wolframite-type MgMoO4 [P2/c] by rVV10 => unit cell volume 134.4 Å³, number of atoms in the cell 12
Na2HfGeSe4 [P2/m] by r2SCAN meta-GGA => unit cell volume (Z = 1) 187.5 Å³
Br1 I1 Lu2 O2 [P21/m, No. 11] by HSEsol => unit cell volume 262.1 Å³, number of formula units Z 2
C10H6S2 [P-1] by HSE06+D3 => unit cell volume (Z = 2) 419.3 Å³
Ca1 Ir1 Mn1 O6 [P-31c, No. 163] by r2SCAN meta-GGA => unit cell volume (18 atoms) 219.6 Å³
Cu2 P1 [Fm-3m, No. 225] by MACE-MPA-0 (machine-learned potential) => unit cell volume 167.9 Å³, number of atoms in the cell 12, volume per atom 13.99 Å³
AlSiP [R3m] by DFT (PBEsol) => unit cell volume (hexagonal axes) 366.8 Å³, number of formula units Z 6
epsilon-iron monosilicide by r2SCAN meta-GGA => unit cell volume 85.45 Å³, number of atoms in the cell 8
Al4 Ho1 Ni4 Zn4 [I4/mmm, No. 139] by DFT (PBE) => unit cell volume (26 atoms) 368.9 Å³, volume per atom 14.19 Å³
As1 Br1 W1 [P-6m2, No. 187] by optB86b-vdW => unit cell volume (Z = 4) 242.0 Å³
Pb2GeSn [P3m1] by DFT-LDA => unit cell volume (8 atoms) 256.7 Å³, volume per atom 32.09 Å³
La1 Na1 Se4 Sr2 [P2/m, No. 10] by r2SCAN meta-GGA => unit cell volume 236.7 Å³, number of atoms in the cell 8, volume per atom 29.58 Å³
chalcopyrite zinc germanium arsenide [I-42d, No. 122] by r²SCAN+rVV10 => unit cell volume 356.2 Å³, number of formula units Z 4
Al1 Ga1 In4 N6 [Cm, No. 8] by PET-MAD-S 1.6 (machine-learned potential) => unit cell volume (Z = 2) 332.7 Å³, volume per atom 13.86 Å³
Br1 Cl3 Hf1 [Pmn21, No. 31] by rVV10 => unit cell volume (Z = 2) 317.5 Å³, volume per atom 31.75 Å³
In2SeS [P63mc] by rVV10 => unit cell volume 464.1 Å³, number of atoms in the cell 16, volume per atom 29.01 Å³
powellite (calcium molybdate) by vdW-DF-C09 => unit cell volume (24 atoms) 304.1 Å³
BiVO4 [P4/nbm] by DFT (PBEsol) => unit cell volume (Z = 2) 149.6 Å³, volume per atom 12.47 Å³
Be2 S1 Se1 [I-42d, No. 122] by r2SCAN meta-GGA => unit cell volume 253.0 Å³, number of formula units Z 4
half-Heusler ZrIrSb by PET-OMat-S+D3(BJ) (machine-learned potential) => unit cell volume 249.0 Å³, number of formula units Z 4, volume per atom 20.75 Å³
Ag2TiSnO6 [Pmmn] by r²SCAN+rVV10 => unit cell volume (40 atoms) 453.6 Å³, volume per atom 11.34 Å³
CsMnI3 [P63/mmc] by DFT (PBE) => unit cell volume 423.8 Å³, number of formula units Z 2
Ga6 Se1 [P21/c, No. 14] by r2SCAN meta-GGA => unit cell volume (56 atoms) 1191 Å³, volume per atom 21.27 Å³
Ba2 La1 O6 Ta1 [Fm-3m, No. 225] by DFT (PBEsol) => unit cell volume 646.3 Å³, number of atoms in the cell 40
iron monoaluminide [Imma, No. 74] by PET-OMat-S (machine-learned potential) => unit cell volume 99.95 Å³, number of atoms in the cell 8, volume per atom 12.49 Å³
Al1 As3 Ga3 Sb1 [Pm, No. 6] by r2SCAN meta-GGA => unit cell volume 193.9 Å³, number of atoms in the cell 8, volume per atom 24.23 Å³
ScGa3O6 [R3] by MACE-MPA-0 (machine-learned potential) => unit cell volume (hexagonal axes) 314.4 Å³, number of formula units Z 3
Zr2SnO3 [P-6m2] by MACE-MPA-0 (machine-learned potential) (remark: doubtful: it relaxed to a cell whose proportions differ from the given one's by over 8%) => unit cell volume 102.9 Å³, number of atoms in the cell 6
NaMg5Ni2O8 [C2/m] by r²SCAN+U => unit cell volume (Z = 2) 299.2 Å³
Al1 Co6 Ga3 Sr2 [P-6m2, No. 187] by r2SCAN meta-GGA => unit cell volume 195.0 Å³, number of formula units Z 1, volume per atom 16.25 Å³
Gd1 Sb1 Sc1 [P4/nmm, No. 129] by DFT (PBE) => unit cell volume (6 atoms) 158.4 Å³
In1 N2 Sc1 [P4/nmm, No. 129] by r2SCAN meta-GGA => unit cell volume (8 atoms) 96.72 Å³, volume per atom 12.09 Å³